compound  symmetry  theory  result
Ag₂ScAlTe₄  I4̄  r²SCAN+rVV10  bulk modulus 47 GPa
C₁₀H₁₃N₅O₄  P2₁  r²SCAN+rVV10  electron mass (along a) 7.4 m_e; electron mass (along b) 24 m_e